Computed values

Crystal  Symmetry  Theory  Result
FeRhO4  I4_1md  CHGNet 0.3.0 (machine-learned potential)  volume of the unit cell 258.2 Å³; number of formula units Z 4
CuAg2Al3O6  C2/m  LDA  unit-cell volume (24 atoms) 247.1 Å³
CaAgAsO4  Cmcm  r²SCAN  unit cell volume (Z = 4) 388.1 Å³
Li4ClF3  Pm-3m  r²SCAN  conventional cell volume (8 atoms) 84.43 Å³
Cu6InAl  P-6m2  PET-OMAD-S (machine-learned potential)  volume of the conventional unit cell 102.7 Å³; number of atoms in the cell 8
RbPbO2  R-3m  r²SCAN  volume of the conventional unit cell (hexagonal axes, Z = 3) 218.6 Å³
V12CuGa3  Pmmm  r²SCAN  volume of the conventional unit cell (Z = 1) 218.2 Å³
KMg2(CO3)2(HCO3)·2H2O  P1  PBE0  unit cell volume 213.4 Å³; number of formula units Z 1
C11H9N5O8  Cc  r2SCAN+rVV10  unit cell volume (132 atoms) 1229 Å³; volume per atom 9.310 Å³
LaYCu3  Cmcm  r²SCAN  conventional cell volume 418.0 Å³; number of formula units Z 4
HfZrMo4  F-43m  MACE-MPA-0 (machine-learned potential)  volume of the conventional unit cell 434.4 Å³; number of atoms in the cell 24; volume per atom 18.10 Å³
YCu3P2  P-3m1  rev-vdW-DF2  cell volume (Z = 1) 89.40 Å³
Be16Ge8Si8SbP31  P1  r2SCANh  volume of the unit cell 1101 Å³; number of formula units Z 1
RbAgHfTe3  P2_1/m  PBEsol  volume of the unit cell 375.4 Å³; number of formula units Z 2
ZnIn2SnN4  I-4  HSE06  volume of the conventional unit cell (16 atoms) 231.2 Å³
Ga2STe2  Imm2  r2SCAN+D4  cell volume V 284.6 Å³; number of atoms in the cell 10
RbTl2SbF6  P1  r2SCAN+rVV10  volume of the conventional unit cell 198.5 Å³; number of atoms in the cell 10
Nb3PN  Cmcm  r²SCAN  cell volume (Z = 4) 276.0 Å³
AlOCl  Pmmn  r2SCAN+rVV10  unit cell volume (6 atoms) 88.38 Å³; volume per atom 14.73 Å³
TiVAl4B12  P6/mmm  r²SCAN  cell volume 149.2 Å³; number of atoms in the cell 18; volume per atom 8.290 Å³
HfZrSi2O8  C222  r²SCAN  unit cell volume 271.5 Å³; number of atoms in the cell 24
SiSe  Cmc2_1  rev-vdW-DF2  unit cell volume (Z = 4) 195.9 Å³; volume per atom 24.49 Å³
Ca2AgAuCu2Si4  C222  r2SCAN+D3(BJ)  unit cell volume (Z = 2) 343.5 Å³
Mg4Cl3FAt4  I-42m  HSE06+D3  cell volume V (24 atoms) 666.1 Å³; volume per atom 27.76 Å³
La4MgMn3O12  P-1  r2SCAN+U  volume of the unit cell 238.6 Å³; number of formula units Z 1
FeZn3  Pm-3m  r²SCAN  unit-cell volume (4 atoms) 52.04 Å³
KMnBr3  Pnma  r2SCAN+U+rVV10  unit cell volume (20 atoms) 571.2 Å³
BaSnO2  C2/c  r²SCAN  conventional cell volume (16 atoms) 306.9 Å³
Pb2SeTe  C2/m  r²SCAN  unit cell volume 771.6 Å³; number of formula units Z 6
CrFeSb4  P2/m  PBEsol  unit-cell volume (6 atoms) 122.2 Å³
IrCuAl  Fmmm  MACE-MPA-0 (machine-learned potential)  volume of the unit cell 336.7 Å³; number of atoms in the cell 24
CaZn3Te4  Pm  MACE-MPA-0 (machine-learned potential)  unit cell volume 266.2 Å³; number of formula units Z 1; volume per atom 33.28 Å³